[r2SCAN + spin-orbit coupling] double perovskite Ba2YSbO6 (space group Fm-3m), holes: S at carrier concentration 1e+18 cm⁻³ and T = 900 K = 846 μV K⁻¹, S at carrier concentration 1e+19 cm⁻³ and T = 900 K = 648 μV K⁻¹, S at carrier concentration 1e+20 cm⁻³ and T = 900 K = 450 μV K⁻¹, S at carrier concentration 1e+21 cm⁻³ and T = 900 K = 251 μV K⁻¹
[HSE06 + spin-orbit coupling] Sr2Pd3P3 (space group Immm), p-type transport: S at carrier concentration 1e+18 cm⁻³ and T = 900 K = -2 μV K⁻¹, S at carrier concentration 1e+19 cm⁻³ and T = 900 K = -2 μV K⁻¹, S at carrier concentration 1e+20 cm⁻³ and T = 900 K = -3 μV K⁻¹, S at carrier concentration 1e+21 cm⁻³ and T = 900 K = -4 μV K⁻¹
[r2SCAN + spin-orbit coupling] stannite Cu2ZnSiS4 (space group I-42m), p-type transport: S at carrier concentration 1e+18 cm⁻³ and T = 900 K = 778 μV K⁻¹, S at carrier concentration 1e+19 cm⁻³ and T = 900 K = 580 μV K⁻¹, S at carrier concentration 1e+20 cm⁻³ and T = 900 K = 385 μV K⁻¹, S at carrier concentration 1e+21 cm⁻³ and T = 900 K = 205 μV K⁻¹
[r2SCAN + spin-orbit coupling] C14H6AgN7O3 (space group Cm), electrons (remark: The undoped crystal's own electrons and holes change the coefficient by 10 μV/K or more up to 10¹⁸ per cm³ at 900 K, and the second set's often at heavier doping and lower temperature too. Those values hang on the gap, and on giving electrons and holes the same relaxation time. r2SCAN usually makes a gap too narrow. HSE06 gives these bands a gap of 2.79 eV): S at carrier concentration 1e+18 cm⁻³ and T = 900 K = -765 μV K⁻¹, S at carrier concentration 1e+19 cm⁻³ and T = 900 K = -582 μV K⁻¹, S at carrier concentration 1e+20 cm⁻³ and T = 900 K = -384 μV K⁻¹, S at carrier concentration 1e+21 cm⁻³ and T = 900 K = -180 μV K⁻¹